DFT results

Crystal, Space group, System, Functional, "Adsorption energy of intact H2O from a machine-learned potential, with geometries optimized by the same potential [eV]"
Co4Ni3Pt8, I4/mmm, (1015)-oriented surface, PET-MAD, -0.69